Crystal & Space group & Theory & Result \\
\hline
InGa$_4$AlN$_6$ & P3m1 & MACE-MPA-0 (machine-learned potential) & volume of the unit cell 146.1 Å³; number of atoms in the cell 12; volume per atom 12.17 Å³ \\
Pb$_2$ZnF$_6$ & I4/mmm & HSE06 & volume of the unit cell 254.7 Å³; number of formula units Z 2 \\
NbPt7 & Fmmm & PET-MAD-S 1.6 (machine-learned potential) & volume of the unit cell 496.1 Å³; number of formula units Z 4 \\
Sc$_2$ZrS$_4$ & C2/m & r2SCAN & volume of the unit cell 279.0 Å³; number of formula units Z 2; volume per atom 19.93 Å³ \\